DFT results

DFT (r2SCAN) predicts that AuCdAl [P4/nmm] has a unit cell volume (Z = 2) of 122.1 Å³ and a volume per atom of 20.35 Å³. DFT (r2SCAN) predicts that silver hexathiohypodiphosphate [P21/c] has a unit cell volume (72 atoms) of 1547 Å³. DFT (PBEsol) gives ZnLi7 [Fm-3m] a unit cell volume (32 atoms) of 570.1 Å³. DFT (PBEsol) gives MgHf [R-3m] a unit cell volume (hexagonal axes) of 127.5 Å³ and a number of atoms in the cell of 6. DFT (PBE) predicts that vacancy-ordered double perovskite caesium hexachloroplatinate has a unit cell volume of 1169 Å³, a number of atoms in the cell of 36 and a volume per atom of 32.47 Å³. rigid-ion Morse (force field) gives zinc metagermanate [Cm] a unit cell volume (Z = 4) of 215.5 Å³. DFT (r2SCAN) predicts that Ba2RhIrN2 [Pmmm] has a unit cell volume (Z = 1) of 124.0 Å³. DFT (r2SCAN) predicts that BiFeO [C2/m] has a unit cell volume of 217.3 Å³, a number of atoms in the cell of 12 and a volume per atom of 18.11 Å³. r²SCAN+rVV10 gives NaH2BCO5 [P21] a unit cell volume (Z = 2) of 184.8 Å³. DFT (r2SCAN) gives β-zirconium monosilicide [Cmcm] a unit cell volume of 141.0 Å³ and a number of atoms in the cell of 8. r²SCAN+D3(BJ) predicts that niobium disulphide [C2/m] has a unit cell volume (Z = 2) of 116.0 Å³ and a volume per atom of 19.33 Å³. PET-OMat-S (machine-learned potential) gives In8Ga4PNSb10 [P3m1] a unit cell volume (24 atoms) of 763.9 Å³. r²SCAN+U predicts that Zn11Fe6Ti6O32 [R32] has a unit cell volume (hexagonal axes) of 1800 Å³ and a number of atoms in the cell of 165. MACE-MPA-0 (machine-learned potential) predicts that antifluorite magnesium stannide has a unit cell volume of 310.9 Å³, a number of atoms in the cell of 12 and a volume per atom of 25.91 Å³. DFT (r2SCAN) predicts that SiSe2 [I-42d] has a unit cell volume (Z = 4) of 317.3 Å³. DFT (r2SCAN) gives Pb3CdS2Se2 [R-3m] a unit cell volume (hexagonal axes, Z = 3) of 630.7 Å³. DFT (PBE) predicts that HoPt2Ge2 [I4/mmm] has a unit cell volume (Z = 2) of 188.3 Å³ and a volume per atom of 18.83 Å³. DFT (PBE) gives WB6 [Pnnm] a unit cell volume of 107.2 Å³ and a number of formula units Z of 2. r²SCAN+rVV10 gives Zr6CB5 [P4/mmm] a unit cell volume (12 atoms) of 173.1 Å³. DFT (PBEsol) gives Rb2CaSn2Se4 [C2/m] a unit cell volume (18 atoms) of 558.2 Å³. DFT (PBE) gives ScPb2SbO6 [Imm2] a unit cell volume of 278.6 Å³ and a number of atoms in the cell of 20. MACE-MPA-0 (machine-learned potential) gives SrZrAsPO8 [Cm] a unit cell volume (Z = 2) of 366.0 Å³. DFT (r2SCAN) predicts that sulvanite-type copper vanadium telluride has a unit cell volume of 205.9 Å³, a number of formula units Z of 1 and a volume per atom of 25.74 Å³. DFT (PBE) predicts that TaNbN [P4/nmm] has a unit cell volume of 79.26 Å³ and a number of formula units Z of 2. GFN1-xTB (tight binding) predicts that Pd7Sb [Fm-3m] has a unit cell volume (Z = 4) of 479.8 Å³ and a volume per atom of 14.99 Å³. hybrid DFT (HSE06) gives BaSrPdAg3Ga4 [I212121] a unit cell volume of 908.0 Å³ and a number of formula units Z of 4. DFT (r2SCAN) predicts that sodium tetrafluoroaurate [P4/mcc] has a unit cell volume of 172.7 Å³, a number of atoms in the cell of 12 and a volume per atom of 14.39 Å³. MACE-MPA-0 (machine-learned potential) predicts that Na6SbPS8 [P-4] has a unit cell volume (Z = 1) of 369.1 Å³. EAM (force field) gives Ta7W [P-4m2] a unit cell volume (Z = 1) of 145.0 Å³. DFT (PBE) predicts that Y2CoIn8 [P4/mmm] has a unit cell volume of 258.8 Å³ and a number of atoms in the cell of 11. DFT (PBE) predicts that LiLaMgNiIn2 [Cmcm] has a unit cell volume of 561.1 Å³ and a number of formula units Z of 4. DFT (r2SCAN) predicts that hcp metallic lead [P63/mmc] has a unit cell volume (2 atoms) of 61.88 Å³.